First-principles data

Task: estimate the HSE06 result for Ag3Cu2In intermetallic (space group P-6m2) (remark: doubtful: it includes the strain energy of another functional's geometry).
Answer: energy of formation 0.10 eV per atom

Q: What does r²SCAN give for Zr2Ni2Cu intermetallic (space group Immm)?
A: The energy of formation is -0.35 eV per atom.

Q: What does rVV10 give for IrSi3 (iridium silicide) (space group P6_3mc)?
A: The energy of formation is 0.18 eV per atom.

Task: estimate the r²SCAN result for Zr2Au6Al (space group C2/m).
Answer: energy of formation -0.52 eV per atom